DFT results

| crystal | space group | system | measured | theory | remark | bulk modulus B [GPa] |
|---|---|---|---|---|---|---|
| B6 Sb1 | R-3m | - | - | PET-OMAD-S (machine-learned potential) | - | 156 |
| Nb2 Ta1 W5 | I4/mmm | - | - | r²SCAN | - | 267 |
| rock-salt KCl | Fm-3m | on the r2SCAN+rVV10 structure | bulk modulus = 17.5 GPa (rocksalt, 298 K, isothermal, from compiled compressibilities) | AFQMC, under hydrostatic pressure | in a supercell of 8 atoms, carried to the infinite crystal by the RPA | 21 |
| Au3 Mg2 Sc1 | P-3m1 | - | - | r²SCAN | - | 100 |
| Nb2Co | I4/mcm | - | - | r²SCAN | - | 210 |
| Al1 Pd1 | R-3 | - | - | r²SCAN | - | 166 |
| Ir1 Pr2 Si3 | P6/mmm | - | - | r²SCAN | - | 108 |
| aluminium monotelluride | Fm-3m | - | - | GGA-PBEsol | - | 60 |
| SnGe5C2 | Pmm2 | - | - | PET-OMat-S (machine-learned potential) | - | 83 |
| Cl6 In1 Mg1 Ti1 | P312 | at the lattice parameters of InCdTiCl6 | - | GGA-PBEsol | - | 17 |
| Sb1 Sn5 Te4 | I4/mmm | - | - | r²SCAN | - | 44 |
| Nb2MoAu | P4/mmm | - | - | r²SCAN | - | 203 |
| Fe5 Mn1 | P4/mmm | - | - | r²SCAN | - | 142 |
| Co1 Ga2 La1 Zn1 | P4/mmm | - | - | r²SCAN | - | 88 |
| Co1 Ni3 Te8 | Pmma | - | - | r²SCAN | - | 40 |
| C3 V1 Zr5 | C2/m | - | - | r²SCAN | - | 160 |